Computed values

## rhombohedral NaO2Ti (space group R-3m)
DFT-LDA results
unit cell volume (hexagonal axes): 148.6 Å³
number of atoms in the cell: 12
volume per atom: 12.38 Å³

## orthorhombic C2NiSc (space group Amm2)
DFT (r2SCAN) results
unit cell volume (Z = 2): 84.60 Å³

## tetragonal B2NRh2Sr (space group I4/mmm)
TM results
unit cell volume (Z = 2): 149.7 Å³
volume per atom: 12.48 Å³

## CaMgSb (space group I4/mmm)
DFT (r2SCAN) results
unit cell volume: 321.2 Å³
number of atoms in the cell: 12
volume per atom: 26.77 Å³

## Cr2(SO4)3 (space group R-3)
RPBE results
unit cell volume (hexagonal axes, 102 atoms): 1363 Å³

## MgSiO2(OH)2 (space group P21/c)
HSE06+D3 results
unit cell volume: 110.6 Å³
number of formula units Z: 2

## NaLiAl4Si2O10(OH)2 (space group C2)
DFT (r2SCAN) results
unit cell volume: 870.3 Å³
number of formula units Z: 4
volume per atom: 9.890 Å³

## cubic CaO4Sr3 (space group Pm-3m)
DFT (r2SCAN) results
unit cell volume: 132.0 Å³
number of formula units Z: 1

## monoclinic FeLa2OsSi4 (space group Pm)
MACE-MPA-0 (machine-learned potential) results
unit cell volume (8 atoms): 150.4 Å³

## orthorhombic Ba3Co2O5 (space group Immm)
PBE+U results
unit cell volume (20 atoms): 337.4 Å³

## monoclinic Ba5O9Sn2 (space group C2)
DFT (r2SCAN) results
unit cell volume: 1643 Å³
number of atoms in the cell: 96

## CuBiO3 (space group R-3c)
SevenNet-l3i5 (machine-learned potential) results
unit cell volume (hexagonal axes, 30 atoms): 418.1 Å³

## tetragonal Au3Mg4 (space group I4/mmm)
DFT (PBEsol) results
unit cell volume (14 atoms): 254.9 Å³
volume per atom: 18.21 Å³

## Cs4AgBiTe (space group R3m)
DFT (r2SCAN) results
unit cell volume (hexagonal axes): 1145 Å³
number of atoms in the cell: 21

## hexagonal Al5Mo (space group P6322)
DFT (PBEsol) results
unit cell volume (12 atoms): 182.0 Å³

## cubic PuRh3 (space group Pm-3m)
DFT (r2SCAN) results
unit cell volume (4 atoms): 62.54 Å³
volume per atom: 15.64 Å³